At the hybrid DFT (HSE06) level, NaInNb(PO4)3 [R-3] (temperature: 300) shows a c-axis κl at T = 300 K obtained by solving the BTE at the HSE06 level of 0.97 W/m-K.